First-principles data

Q: What does r²SCAN+rVV10 give for Rb2HfBrCl5 (I4mm)?
A: The electron density of states mass is 5.7 m_e, the effective density of conduction states at 300 K is 3.4e+20 per cm³, the distance to the next conduction band is 0.00 eV, the hole mass is 1.6 m_e, the hole density of states mass is 3.7 m_e and the effective density of valence states at 300 K is 1.8e+20 per cm³.